Simulation summary

At the BEEF-vdW level, BaBiAsO6 in P312 shows a lowest optical phonon at the zone centre (negative if imaginary) of 86.41 cm⁻¹. According to r2SCAN meta-GGA, L10 NiFe in P4/mmm (+2.25% uniaxial strain along [110], other dimensions held) has a lowest optical phonon at the zone centre (negative if imaginary) of 200.8 cm⁻¹. At the HSE06 hybrid DFT level, MgHfRuRh in F-43m shows a lowest optical phonon at the zone centre (negative if imaginary) of 160.7 cm⁻¹. At the r2SCAN meta-GGA level, SrAlF6 (strontium aluminum fluoride) in Fm-3m (+3.6% biaxial strain in the (001) plane) shows a lowest optical phonon at the zone centre (negative if imaginary) of 54.88 cm⁻¹.